With MS1, we obtain for Ir<sub>3</sub>PtSn<sub>8</sub> in Pm-3m a volume of the unit cell (12 atoms) of 256.1 Å³.

With r2SCAN+rVV10, we obtain for milotaite (PdSbSe) a unit-cell volume of 256.9 Å³ and a number of atoms in the cell of 12.

With GGA-PBEsol, we obtain for HfWO<sub>4</sub> in Pc a cell volume V (Z = 2) of 130.0 Å³.

With GGA-PBEsol, we obtain for Ca2LiGa3Al4 in P-4m2 a unit cell volume of 195.7 Å³ and a number of atoms in the cell of 10.

With GGA-PBE, we obtain for FeCo<sub>3</sub>Rh<sub>4</sub> in Im-3m a unit cell volume (Z = 2) of 211.4 Å³.

With MACE-MPA-0 (machine-learned potential), we obtain for BaSrSnO<sub>4</sub> in Cmcm a cell volume V (Z = 4) of 453.3 Å³.

With PET-OMat-S (machine-learned potential), we obtain for LaAuGe in P-6m2 a volume of the unit cell of 72.96 Å³, a number of atoms in the cell of 3 and a volume per atom of 24.32 Å³.

Calculations on Rb<sub>2</sub>Sn<sub>2</sub>IF<sub>5</sub> in Cm with HSE06 hybrid DFT yield a cell volume of 565.6 Å³ and a number of formula units Z of 2.

With GGA-PBE, we obtain for AgCuO<sub>4</sub> in Amm2 a unit cell volume of 130.6 Å³, a number of atoms in the cell of 12 and a volume per atom of 10.88 Å³.

With r2SCAN meta-GGA, we obtain for Ti<sub>3</sub>SnO<sub>8</sub> in C222 a unit cell volume of 290.0 Å³, a number of formula units Z of 2 and a volume per atom of 12.08 Å³.

With GGA-PBE, we obtain for Ca<sub>2</sub>Mg<sub>4</sub>AsBi<sub>3</sub> in Cm a cell volume V (Z = 2) of 577.5 Å³.

With r2SCAN meta-GGA, we obtain for Ga<sub>2</sub>B<sub>2</sub>AsBi<sub>3</sub> in C2 a unit-cell volume of 376.9 Å³ and a number of atoms in the cell of 16.

Calculations on La<sub>4</sub>O<sub>5</sub> in R-3m with r2SCAN meta-GGA yield a cell volume V (hexagonal axes) of 2019 Å³ and a number of formula units Z of 12.

With GGA-PBE, we obtain for ordered Ga<sub>0.5</sub>Al<sub>0.5</sub>As<sub>0.5</sub>Sb<sub>0.5</sub> in R3m a cell volume V (hexagonal axes) of 324.5 Å³ and a number of atoms in the cell of 12.

With GGA-PBEsol, we obtain for Ag2Al3 in I4/mmm a unit-cell volume of 165.8 Å³ and a number of atoms in the cell of 10.

Calculations on LaIn<sub>3</sub> in Pm-3m with rVV10 yield a volume of the conventional unit cell of 112.6 Å³ and a number of formula units Z of 1.